Calculations on YTi2N3 [No. 164] with DFT-PBEsol yield a volume of the conventional unit cell (6 atoms) of 64.11 Å³.
With DFT-PBEsol, we obtain for Ca2HfSc3Ir4 [No. 21] a cell volume V of 423.6 Å³ and a number of atoms in the cell of 20.
With DFT-r2SCAN, we obtain for Ca2CuNSe [No. 123] a cell volume V (Z = 1) of 91.30 Å³ and a volume per atom of 18.26 Å³.
With DFT-r2SCAN, we obtain for DyMnOs [No. 74] a cell volume V (12 atoms) of 214.8 Å³.
With DFT-PBEsol, we obtain for BaPbSn2O6 [I4mm] a cell volume V (20 atoms) of 278.5 Å³.
With DFT-r2SCAN, we obtain for pyrochlore Lu2Ru2O7 a unit-cell volume of 1016 Å³, a number of formula units Z of 8 and a volume per atom of 11.54 Å³.
Calculations on GeSiO4 [Cmmm] with MACE-MPA-0 (machine-learned potential) yield a unit cell volume (12 atoms) of 106.5 Å³.
Calculations on RbBaTa2Nb3O9 [No. 99] with DFT-r2SCAN yield a volume of the unit cell (16 atoms) of 211.4 Å³.
With DFT-r2SCAN, we obtain for O3-NaRhO2 [R-3m] a unit cell volume (hexagonal axes, Z = 3) of 128.6 Å³.
Calculations on BaCd18Zn17Se36 [No. 42] with HSEsol yield a cell volume V of 7335 Å³ and a number of formula units Z of 4.
With PET-MAD-S 1.6+D3(BJ) (machine-learned potential), we obtain for 2H-SnS2 [P-3m1] a conventional cell volume of 68.65 Å³, a number of formula units Z of 1 and a volume per atom of 22.88 Å³.
Calculations on MnGaGe [No. 129] with CHGNet 0.3.0 (machine-learned potential) (remark: doubtful: it relaxed to a cell whose proportions differ from the given one's by over 8%) yield a unit cell volume of 93.64 Å³, a number of formula units Z of 2 and a volume per atom of 15.61 Å³.
With MACE-MPA-0 (machine-learned potential), we obtain for Zn7S2Se2Te3 [No. 12] a unit cell volume (Z = 2) of 608.1 Å³ and a volume per atom of 21.72 Å³.
With DFT-r2SCAN, we obtain for Pb4Zn2Se5Te [No. 156] a unit cell volume of 401.0 Å³ and a number of formula units Z of 1.
With r²SCAN+rVV10, we obtain for Rb2NaZnBi2 [Ibam] a cell volume V of 857.3 Å³ and a number of formula units Z of 4.
With r²SCAN+U+rVV10, we obtain for MnH2P3O10·2H2O [No. 13] a unit cell volume (44 atoms) of 458.9 Å³ and a volume per atom of 10.43 Å³.
With DFT-r2SCAN, we obtain for ScHfNiCu [No. 216] a unit cell volume of 259.4 Å³ and a number of atoms in the cell of 16.
Calculations on MgRh6Pd [No. 12] with DFT-PBEsol yield a cell volume V of 223.3 Å³ and a number of formula units Z of 2.
Calculations on Ru2VO6 [Cmmm] with SevenNet-l3i5 (machine-learned potential) (remark: doubtful: it relaxed to a cell whose proportions differ from the given one's by over 8%) yield a unit cell volume of 384.3 Å³ and a number of atoms in the cell of 36.
Calculations on TaPd2 [No. 63] with SevenNet-0 (machine-learned potential) yield a volume of the unit cell (12 atoms) of 193.2 Å³.
Calculations on CsCl-type NbRu with DFT (LDA) yield a unit cell volume (2 atoms) of 30.25 Å³ and a volume per atom of 15.12 Å³.
With r²SCAN+rVV10, we obtain for Rb5I4Br [No. 71] a unit-cell volume (20 atoms) of 938.8 Å³.
With r²SCAN+D3(BJ), we obtain for NbSn4S6Se4 [No. 156] a conventional cell volume (15 atoms) of 352.3 Å³.
With DFT-PBEsol, we obtain for Mg3Hg2ZnTe6 [No. 8] a unit cell volume (Z = 2) of 785.5 Å³.
With vdW-DF-cx, we obtain for CdHgZn2Se4 [No. 111] a unit cell volume of 209.1 Å³ and a number of formula units Z of 1.
Calculations on Na2LiSc3S6 [P2/m] with PET-MAD-S 1.6 (machine-learned potential) yield a cell volume V (Z = 1) of 221.2 Å³.
Calculations on barium sulphide (BaS) [No. 194] with SevenNet-l3i5 (machine-learned potential) yield a unit cell volume of 133.2 Å³ and a number of atoms in the cell of 4.
Calculations on RbHg4P2Bi [No. 166] with SOGGA yield a unit cell volume (hexagonal axes, Z = 3) of 660.9 Å³ and a volume per atom of 27.54 Å³.
With r²SCAN+rVV10, we obtain for GdSnI8O23F [No. 1] a cell volume V (34 atoms) of 549.1 Å³.
With PET-OMat-S (machine-learned potential), we obtain for RbCdP [No. 194] a conventional cell volume of 187.2 Å³ and a number of formula units Z of 2.
With DFT-r2SCAN, we obtain for KScS4 [No. 125] a unit-cell volume (12 atoms) of 256.8 Å³ and a volume per atom of 21.40 Å³.
With r²SCAN+rVV10, we obtain for samarium tritelluride (SmTe3) [No. 63] a cell volume V (Z = 4) of 490.7 Å³.